hexagonal SnZr4C2Se (P-6m2); DFT (r2SCAN); unit cell volume (8 atoms) 138.6 Å³
monoclinic Pb4Se2STe (Cm); DFT (PBEsol); unit cell volume 461.8 Å³; number of atoms in the cell 16
hexagonal ScRbS2 (P63/mmc); rev-vdW-DF2; unit cell volume 191.3 Å³; number of formula units Z 2
Ba2RuSnO6 (Fm-3m); DFT (PBE); unit cell volume (40 atoms) 563.2 Å³; volume per atom 14.08 Å³
InGa4P5 (Imm2); PET-OMAD-S (machine-learned potential); unit cell volume 421.6 Å³; number of atoms in the cell 20
triclinic C4H6Cl10Sn4 (P-1); HSE06+D3; unit cell volume 539.9 Å³; number of atoms in the cell 24
rhombohedral ZnIrCa2 (R3m); r²SCAN+rVV10; unit cell volume (hexagonal axes, 12 atoms) 330.1 Å³
orthorhombic Bi5InSr2 (Cmmm); BLYP; unit cell volume 571.1 Å³; number of formula units Z 2
Pt2Pd (I4/mmm); DFT (PBEsol); unit cell volume (6 atoms) 89.04 Å³; volume per atom 14.84 Å³
Hf2Nb2TaTi3C8 (P1); DFT (PBEsol); unit cell volume (Z = 1) 174.2 Å³
monoclinic Ba3Si2O7 (C2/m); hybrid DFT (HSE06); unit cell volume (Z = 2) 382.8 Å³
Cu3S2 (P-421m); DFT (r2SCAN); unit cell volume 153.0 Å³; number of formula units Z 2
orthorhombic HRhS2 (Pmn21); r²SCAN+rVV10; unit cell volume 125.7 Å³; number of formula units Z 2
rhombohedral TaCrN2 (R-3m); PET-OMat-S (machine-learned potential); unit cell volume (hexagonal axes) 116.0 Å³; number of atoms in the cell 12
tetragonal In2PdZr (P4/mmm); DFT (r2SCAN); unit cell volume (4 atoms) 78.60 Å³
monoclinic Ba2CN2Cl2 (C2/m); hybrid DFT (HSE06); unit cell volume 350.3 Å³; number of formula units Z 2
hexagonal ZnYSi (P-6m2); r²SCAN+rVV10; unit cell volume 58.23 Å³; number of atoms in the cell 3
tetragonal TaSiP (P4/nmm); hybrid DFT (HSE06); unit cell volume (Z = 2) 89.25 Å³; volume per atom 14.88 Å³
orthorhombic GaAuCa (Pnma); DFT (r2SCAN); unit cell volume 254.4 Å³; number of atoms in the cell 12
Al5N3P2 (R3m); hybrid DFT (HSE06); unit cell volume (hexagonal axes) 417.7 Å³; number of atoms in the cell 30; volume per atom 13.92 Å³
monoclinic GaInAg2F6 (C2/m); DFT (PBEsol); unit cell volume 271.6 Å³; number of formula units Z 2
tetragonal In2AsBr3 (P4/mmm); WC; unit cell volume (Z = 1) 178.0 Å³
orthorhombic Sc2Se (Cmcm); DFT (r2SCAN); unit cell volume 270.1 Å³; number of atoms in the cell 12
pyrochlore Zr2La2O7; DFT (PBEsol); unit cell volume 1239 Å³; number of formula units Z 8